## full-Heusler Ni2HfSn (Fm-3m)
r2SCAN meta-GGA results
superconducting pairing gap: 0.15 meV
spread in the pairing gap Δ: 58 %
λL: 59 nm
ξ: 430 nm
Sommerfeld constant γ including the electron-phonon factor (1 + λ): 6.5 mJ/(K² mol of formula units)
density of states at the Fermi level for both spins: 0.45 per eV per atom
lab value: Sommerfeld coefficient 6.36 mJ/(mol K²) (Heusler)